Calculated properties

BaYCuS3 (Cmcm), at 600 K; DFT (r2SCAN); frequency ω at which the normalized cumulative κL reaches 50% 55 1/cm; frequency ω at which the normalized cumulative κL reaches 90% 148 1/cm
Mg3Al14O24 (Cm), at a temperature of 600 K; DFT (r2SCAN); frequency ω at which the normalized cumulative κL reaches 50% 96 1/cm; frequency ω at which the normalized cumulative κL reaches 90% 188 1/cm
ZnAlON (Pmc21), at 300 K; DFT (r2SCAN); frequency ω at which the normalized cumulative κL reaches 50% 72 1/cm; frequency ω at which the normalized cumulative κL reaches 90% 246 1/cm
Ba2GeP2 (P21/c), at a temperature of 600 K; r2SCAN+rVV10; frequency ω at which the normalized cumulative κL reaches 50% 36 1/cm; frequency ω at which the normalized cumulative κL reaches 90% 75 1/cm
Cu2GaBS4 (I-4), at a temperature of 600 K; DFT (r2SCAN); frequency ω at which the normalized cumulative κL reaches 50% 48 1/cm; frequency ω at which the normalized cumulative κL reaches 90% 80 1/cm
CoGaTeO6 (P42nm), at a temperature of 300 K; r2SCAN+U; frequency ω at which the normalized cumulative κL reaches 50% 98 1/cm; frequency ω at which the normalized cumulative κL reaches 90% 206 1/cm
nickel carbodiimide (P63/mmc), at a temperature of 300 K; DFT (r2SCAN); frequency ω at which the normalized cumulative κL reaches 50% 101 1/cm; frequency ω at which the normalized cumulative κL reaches 90% 213 1/cm
LaZr2F11 (Ibam), at a temperature of 300 K; DFT (r2SCAN); frequency ω at which the normalized cumulative κL reaches 50% 75 1/cm; frequency ω at which the normalized cumulative κL reaches 90% 285 1/cm
Ga4SnO8 (C2/m), at a temperature of 300 K; DFT (r2SCAN); frequency ω at which the normalized cumulative κL reaches 50% 75 1/cm; frequency ω at which the normalized cumulative κL reaches 90% 202 1/cm
MnH2P2O7 (C2/c), at 600 K; r2SCAN+U; frequency ω at which the normalized cumulative κL reaches 50% 62 1/cm; frequency ω at which the normalized cumulative κL reaches 90% 240 1/cm
cesium hexatantalate (I4/m), at a temperature of 600 K; DFT (r2SCAN); frequency ω at which the normalized cumulative κL reaches 50% 23 1/cm; frequency ω at which the normalized cumulative κL reaches 90% 403 1/cm
La2CuTiS5 (Cmc21), at 300 K; DFT (r2SCAN); frequency ω at which the normalized cumulative κL reaches 50% 44 1/cm; frequency ω at which the normalized cumulative κL reaches 90% 107 1/cm